Within r²SCAN0, CdInAsS [R3m] is found to have a unit-cell volume (hexagonal axes, 12 atoms) of 319.0 Å³ and a volume per atom of 26.58 Å³.

AgYS2 [I41/amd] was studied in r²SCAN+D3(BJ), where its unit-cell volume equals 343.1 Å³ and its number of formula units Z equals 4.

BaCuF4 [Cmc21] was studied in PET-OMAD-S (machine-learned potential), where its unit-cell volume (24 atoms) equals 337.7 Å³.

Within PBE+U, CuNi5F12 [Cmmm] is found to have a unit-cell volume of 414.7 Å³, a number of atoms in the cell of 36 and a volume per atom of 11.52 Å³.

Within revTPSS, LaAlSi [I41md] is found to have a unit-cell volume of 268.6 Å³ and a number of formula units Z of 4.

Cu2CrCl6 [P-1] was studied in r²SCAN+U+rVV10, where its unit-cell volume (Z = 1) equals 184.7 Å³.

La2CuZnSi2 [Amm2] was studied in HSEsol, where its unit-cell volume equals 258.4 Å³ and its number of formula units Z equals 2.

Within optPBE-vdW, Sn2TiS2Se4 [P-3m1] is found to have a unit-cell volume (9 atoms) of 227.6 Å³.

Al5P2As2Sb [R3m] was studied in GFN1-xTB (tight binding), where its unit-cell volume (hexagonal axes, 30 atoms) equals 664.4 Å³.

Na2MnN2 [Ibam] was studied in r²SCAN, where its unit-cell volume (20 atoms) equals 259.6 Å³.

Zr4ZnCdO [P-1] was studied in GGA-PBEsol, where its unit-cell volume (Z = 2) equals 251.6 Å³.

Within SevenNet-l3i5 (machine-learned potential), IrGa2 [P-62m] is found to have a unit-cell volume (Z = 3) of 137.2 Å³.

HfTi4Zn5 [P4/mmm] was studied in PET-OMat-S (machine-learned potential), where its unit-cell volume equals 160.5 Å³, its number of formula units Z equals 1 and its volume per atom equals 16.05 Å³.

Within r²SCAN, Sr2Pb4Sb3As [Cm] is found to have a unit-cell volume of 686.5 Å³ and a number of formula units Z of 2.

Within r²SCAN, ZrIr [Cmcm] is found to have a unit-cell volume of 145.5 Å³ and a number of atoms in the cell of 8.

RhGeS [P21] was studied in r²SCAN, where its unit-cell volume equals 197.4 Å³ and its number of atoms in the cell equals 12.

Within GGA-PBEsol, V4Pt5Au [P4/mmm] is found to have a unit-cell volume of 142.3 Å³ and a number of formula units Z of 1.

Within GGA-PBEsol, Ti2Fe2GaC3 [P63/mmc] is found to have a unit-cell volume of 162.1 Å³ and a number of formula units Z of 2.

Within r²SCAN+rVV10, TaAgAl [Imma] is found to have a unit-cell volume of 193.6 Å³ and a number of formula units Z of 4.

Sr2AgF7 [C2] was studied in r²SCAN, where its unit-cell volume (160 atoms) equals 2682 Å³.

SnPt2Te6 [P-3m1] was studied in PBE+D3(BJ), where its unit-cell volume (9 atoms) equals 234.0 Å³.

Mg4Sn3S7 [Imm2] was studied in r²SCAN+D3(BJ)-ATM, where its unit-cell volume equals 578.4 Å³ and its number of atoms in the cell equals 28.

Within r²SCAN, LaPdPtIn [R3m] is found to have a unit-cell volume (hexagonal axes, 12 atoms) of 268.1 Å³.

HfZrO4 [R-3m] was studied in AM05, where its unit-cell volume (hexagonal axes) equals 194.2 Å³, its number of atoms in the cell equals 18 and its volume per atom equals 10.79 Å³.